DFT results

1. monoclinic ordered Mg0.2Zn0.4Hg0.4S0.6Se0.4 [C2]: DFT-r2SCAN unit cell volume (40 atoms) 955.0 Å³
2. orthorhombic AsCoHf [Pnma]: DFT-PBEsol volume of the conventional unit cell (Z = 4) 172.9 Å³
3. monoclinic Cu3Ga2Y2 [C2/m]: PET-MAD-S 1.6 (machine-learned potential) unit cell volume 249.3 Å³, number of formula units Z 2
4. trigonal Cu5Pt2Rh [P3m1]: DFT-r2SCAN unit-cell volume 104.5 Å³, number of atoms in the cell 8, volume per atom 13.06 Å³
5. SnCdSeTe [Pmm2]: DFT-PBE unit cell volume (Z = 1) 149.7 Å³, volume per atom 37.42 Å³
6. rhombohedral Mo2N3Ta [R32]: DFT-r2SCAN cell volume V (hexagonal axes, Z = 3) 185.8 Å³, volume per atom 10.32 Å³
7. Zn2CdAl2 [I4/mmm]: vdW-DF-cx unit cell volume (Z = 2) 180.2 Å³, volume per atom 18.02 Å³
8. RbKHgTe [F-43m]: DFT-HSE06 unit cell volume 625.0 Å³, number of formula units Z 4
9. NaBiTi2O6 [C2/c]: DFT-HSE06 unit cell volume (Z = 4) 633.3 Å³
10. tetragonal ordered Y3CdAl0.5In1.5 [I4mm]: DFT-r2SCAN unit cell volume (24 atoms) 620.6 Å³
11. trigonal KNa2S [P-3m1]: DFT-r2SCAN cell volume 132.6 Å³, number of formula units Z 1
12. trigonal K2O8V2Zr [P-3]: DFT-r2SCAN unit cell volume (13 atoms) 232.3 Å³
13. tetragonal Ba2O6SnTi [P4/mmm]: DFT-PBE volume of the conventional unit cell (10 atoms) 138.3 Å³
14. tetragonal ordered Cs2S0.5Se0.5 [P4/mmm]: PET-OMat-S (machine-learned potential) unit cell volume (6 atoms) 293.8 Å³, volume per atom 48.97 Å³
15. cubic F6LiNiRb2 [Fm-3m]: DFT-PBEsol volume of the conventional unit cell 528.9 Å³, number of formula units Z 4, volume per atom 13.22 Å³
16. trigonal AuGaTe2 [P3m1]: DFT (LDA) cell volume V (Z = 1) 117.1 Å³
17. tetragonal ordered SnS0.5Se0.5 [P4/mmm]: revPBE volume of the unit cell 108.3 Å³, number of atoms in the cell 4, volume per atom 27.07 Å³
18. TiWVC2 [R3m]: DFT-PBEsol conventional cell volume (hexagonal axes, 15 atoms) 163.7 Å³
19. monoclinic GeS4Si [P21]: rVV10 volume of the unit cell 286.5 Å³, number of formula units Z 2
20. trigonal Cd2MgO4Sn [P3m1]: DFT-r2SCAN unit-cell volume (8 atoms) 126.8 Å³
21. ZrW3S5Te3 [P3m1]: rev-vdW-DF2 volume of the conventional unit cell 253.8 Å³, number of formula units Z 1
22. B1 CHf: DFT-PBE conventional cell volume (8 atoms) 101.0 Å³, volume per atom 12.63 Å³
23. YRh3P [I4mm]: DFT-r2SCAN cell volume V 163.4 Å³, number of atoms in the cell 10, volume per atom 16.34 Å³
24. monoclinic FeNi2Pt [P2/m]: EAM (force field) volume of the conventional unit cell (Z = 1) 46.42 Å³
25. cubic Ca6HNSn2 [Fm-3m]: DFT-r2SCAN unit cell volume 945.6 Å³, number of atoms in the cell 40, volume per atom 23.64 Å³
26. orthorhombic BaO4Sr [Amm2]: DFT-HSE06 unit cell volume 232.0 Å³, number of formula units Z 2
27. hexagonal AuTiZn [P63/mmc]: MACE-MPA-0 (machine-learned potential) unit-cell volume 98.98 Å³, number of atoms in the cell 6, volume per atom 16.50 Å³
28. monoclinic Al4P6S18 [C2]: r2SCAN+rVV10 volume of the conventional unit cell (Z = 2) 1144 Å³
29. tetragonal HgSSe4Zn4 [I-4m2]: Stillinger-Weber (force field) unit-cell volume 464.4 Å³, number of formula units Z 2
30. monoclinic BLuO3 [Cm]: DFT-r2SCAN unit cell volume 310.2 Å³, number of formula units Z 6, volume per atom 10.34 Å³
31. tetragonal O5Ti4 [I4/m]: MACE-MPA-0 (machine-learned potential) volume of the unit cell (Z = 2) 185.1 Å³
32. monoclinic CoGeNiSi [Pm]: DFT (LDA) unit-cell volume (Z = 4) 191.9 Å³